DFT results

With LDA, we obtain for BaIn6Sn2 (P4/mmm) a volume of 27.7 Å³/atom.

With r²SCAN, we obtain for Li₃As₁₁ (Cm) a band gap E_g neglecting spin-orbit coupling (r2SCAN) of 0.83 eV.

Calculations on Mo5Al22 (Fdd2) with r²SCAN yield a mean Bader effective charge Q_B of Mo of -2.26 e and a mean Bader effective charge Q_B of Al of 0.51 e.

With r²SCAN, we obtain for A15 PtNb₃ (Pm3̄n) an ε_2 at 0.5 eV excluding the intraband (Drude) term of 111, an ε_2 at 0.75 eV excluding the intraband (Drude) term of 88, an ε_2 at 1 eV excluding the intraband (Drude) term of 62, an ε_2 at 1.25 eV excluding the intraband (Drude) term of 49, an ε_2 at 1.5 eV excluding the intraband (Drude) term of 49 and an ε_2 at 2 eV excluding the intraband (Drude) term of 35.

With r²SCAN, we obtain for Sn₂Ag₅Ca (Immm) a hyperbolic bandwidth of 0.00 eV and an average interband dielectric loss factor ε″ over the 800–2500 nm band of 29.

Calculations on Ta7Nb (I4/mmm) with r²SCAN yield a Ta 5d orbital occupancy per atom of 4.0, a band center ε_5d − E_F of occupied Ta states of -1.70 eV, a Nb 4d orbital occupancy per atom of 4.3 and a band center ε_4d − E_F of occupied Nb states of -1.69 eV.

Calculations on BiTlO₂ (C2/c) with r2SCAN+rVV10 yield an electron effective mass m* (in-plane) of 0.29 mₑ, an electron DOS effective mass of 0.34 mₑ, an effective density of states for electrons at room temperature of 4.9e+18 cm⁻³, a gap to the next-higher conduction band of 0.31 eV, a hole eff. mass of 1.4 mₑ and a hole eff. mass (in-plane) of 1.5 mₑ.

With r2SCAN+rVV10, we obtain for ZrHg₃Se₂Cl₆ (P3̄m1) an E above hull of 11 meV/atom, a crystal binding energy relative to isolated atoms of 3.06 eV atom⁻¹, a density of 5.16 g/cm³ and a DFT+SOC formation energy of -1.265 eV atom⁻¹. As measured, ZrHg3Se2Cl6 (phase not stated) has a density of 5.42 g/cm³ (calculated from lattice parameters, X-ray density).

Calculations on IrRh₂Co (I4/mmm) with r²SCAN yield a mean Bader effective charge Q_B of Co of 0.51 e, a mean Bader effective charge Q_B of Rh of -0.09 e and a mean Bader effective charge Q_B of Ir of -0.32 e.

Calculations on a (001)-oriented orthoferrite TmFeO₃ surface (terminated by 2 O, with O beneath) with r2SCAN+U (remark: 4f moments left out) yield a μ_loc (topmost Fe atoms) of 3.79 μ_B.

With r²SCAN, we obtain for a (100)-oriented Heusler GaTiCo₂ surface (terminated by 2 Co, with TiGa beneath and, on the other side, TiGa-terminated, with 2 Co beneath) a γ_avg of 2.74 J/m^2 and a directionally averaged mean tensile surface stress f of 3.6 N/m.

With r2SCAN+rVV10, we obtain for Sr4OI6 (P63mc) a bulk-to-shear modulus ratio of 2.19, a speed of sound (longitudinal) of 3.09 km s⁻¹, a transverse speed of sound of 1.65 km s⁻¹, a mean sound speed of 1.84 km s⁻¹, a characteristic Debye temperature Θ of 168 K and a minimum lattice contribution to the thermal conductivity of 0.33 W/(m·K).

Calculations on a (211)-oriented Pd₃NaS₄ surface (Pm3̄n) with r²SCAN yield an E_surf of 0.59 J/m^2.

With r²SCAN, we obtain for Ir₄LaGe₂ (P4₂/mnm) a Re ε_r at 633 nm wavelength of 10 and a dielectric loss factor ε″ at 633 nm wavelength of 24.

Calculations on Ca vacancy in Ca2HfZrO6 (P21/c) with DD-RSH-CAM (remark: further charges may be stable) yield a transition level ε(-/2-) measured from the VBM of 2.18 eV and a transition level ε(-/2-) measured down from the CBM of 5.07 eV.

With MACE-MPA-0 (machine-learned potential), we obtain for PtZrGe (F4̄3m) a lowest zone-center optical phonon frequency (negative if imaginary) of 171.2 1/cm.